Computed values

* Cd2HgS3 in P3m1: DFT (PBEsol) conventional cell volume 150.3 Å³, number of atoms in the cell 6